DFT-r2SCAN predicts that Ag₂P₂O₇ (space group C2/c, monoclinic) has a bulk/shear modulus ratio of 1.65, a longitudinal sound velocity of 4.15 km s⁻¹, a transverse sound velocity of 2.40 km s⁻¹, an average speed of sound of 2.67 km s⁻¹, a ΘD of 334 K and a glass limit of κ_lat of 0.88 W/(m·K).